Calculations on Sc6WN8 [Fm-3m] with r²SCANh yield a volume of the unit cell (60 atoms) of 707.4 Å³.
With DFT (r2SCAN), we obtain for Ru9Zn7Sb8 [Fm-3m] a volume of the unit cell of 1687 Å³, a number of formula units Z of 4 and a volume per atom of 17.57 Å³.
With r²SCAN+SOC, we obtain for orthorhombic InV₅ [Cmmm] a volume of the unit cell (Z = 2) of 173.7 Å³.
With PBE0, we obtain for tetragonal Ga₃Fe [P4₂/mnm] a volume of the unit cell of 246.9 Å³ and a number of formula units Z of 4.
Calculations on orthorhombic Al₅MoTi₂ [Pmm2] with DFT (PBEsol) yield a volume of the unit cell of 122.8 Å³ and a number of formula units Z of 1.
Calculations on defect chalcopyrite In₂ZnSe₄ with DFT (LDA) yield a volume of the unit cell of 354.0 Å³ and a number of atoms in the cell of 14.
With DFT (PBE), we obtain for Ca2TiTaO6 [P4/mmm] a volume of the unit cell (Z = 1) of 124.8 Å³.
With DFT (PBEsol), we obtain for monoclinic AgInTeSe [P2/m] a volume of the unit cell of 195.8 Å³ and a number of formula units Z of 2.
With r²SCAN+rVV10, we obtain for orthorhombic AuIrCa [Imma] a volume of the unit cell of 228.0 Å³ and a number of atoms in the cell of 12.
With r²SCAN+rVV10, we obtain for orthorhombic ZnNa₂S₂ [Ibam] a volume of the unit cell of 410.0 Å³, a number of formula units Z of 4 and a volume per atom of 20.50 Å³.
With DFT (PBEsol), we obtain for tetragonal HfSiO₄ [P-4m2] a volume of the unit cell (6 atoms) of 59.15 Å³.
With hybrid DFT (HSE06), we obtain for orthorhombic TaRbCs₂S₂Se₂ [Ccc2] a volume of the unit cell of 1233 Å³, a number of formula units Z of 4 and a volume per atom of 38.52 Å³.
With DFT (PBEsol), we obtain for Mg2Pb3SSe4 [R3m] a volume of the unit cell (hexagonal axes) of 953.6 Å³ and a number of formula units Z of 3.
With r²SCAN+rVV10, we obtain for orthorhombic ordered InSb₀.₂₅As₀.₇₅ [Cmcm] a volume of the unit cell of 1000 Å³ and a number of atoms in the cell of 32.
Calculations on orthorhombic ZnPt₂La₂ [Immm] with hybrid DFT (HSE06) yield a volume of the unit cell of 228.5 Å³ and a number of formula units Z of 2.
Calculations on tetragonal Ti₂LaB₂ [I4/mmm] with DFT (LDA) yield a volume of the unit cell of 156.2 Å³ and a number of atoms in the cell of 10.
With PBE+U, we obtain for orthorhombic AlRu₂Gd₂ [Cmce] a volume of the unit cell (20 atoms) of 414.2 Å³ and a volume per atom of 20.71 Å³.
With DFT (r2SCAN), we obtain for hexagonal WNb₂C₃ [P6₃/mcm] a volume of the unit cell of 136.4 Å³ and a number of formula units Z of 2.
With DFT (r2SCAN), we obtain for CaGaP [Pnma] a volume of the unit cell (12 atoms) of 260.8 Å³.
With DFT (PBEsol), we obtain for orthorhombic AlGaCaS₄ [Cmcm] a volume of the unit cell of 626.4 Å³ and a number of formula units Z of 4.
With DFT (PBE), we obtain for NdNiSb [P63/mmc] a volume of the unit cell of 137.5 Å³ and a number of atoms in the cell of 6.
Calculations on orthorhombic ZnY₃ [Cmmm] with DFT (r2SCAN) yield a volume of the unit cell (Z = 2) of 226.0 Å³.
With hybrid DFT (HSE06), we obtain for Zn2Sn2AsP3 [C2] a volume of the unit cell of 374.7 Å³, a number of atoms in the cell of 16 and a volume per atom of 23.42 Å³.
Calculations on TaNi2Al [Fm-3m] with EAM (force field) yield a volume of the unit cell (16 atoms) of 219.1 Å³.
With DFT (PBEsol), we obtain for monoclinic HfCu₂Te₃ [C2/m] a volume of the unit cell of 571.1 Å³, a number of atoms in the cell of 24 and a volume per atom of 23.80 Å³.
With DFT (PBEsol), we obtain for C [Fd-3m] a volume of the unit cell (8 atoms) of 44.78 Å³.
Calculations on monoclinic GaInNAs [Pm] with DFT (PBEsol) yield a volume of the unit cell (Z = 2) of 148.4 Å³.
With DFT (LDA), we obtain for tetragonal WZrO₅ [I4mm] a volume of the unit cell (Z = 2) of 269.4 Å³.
With DFT (r2SCAN), we obtain for hexagonal Ga₃PdSr₂ [P-6m2] a volume of the unit cell of 151.4 Å³, a number of atoms in the cell of 6 and a volume per atom of 25.23 Å³.
With r²SCAN+rVV10, we obtain for orthorhombic MnTe [Pnma] a volume of the unit cell (Z = 4) of 238.2 Å³.
Calculations on beta-BiI [C2/m] with PET-OMat-S+D3(BJ) (machine-learned potential) yield a volume of the unit cell of 629.5 Å³, a number of atoms in the cell of 16 and a volume per atom of 39.35 Å³.
Calculations on trigonal ZrSi₇C₈ [P3m1] with GFN1-xTB (tight binding) yield a volume of the unit cell (16 atoms) of 191.5 Å³.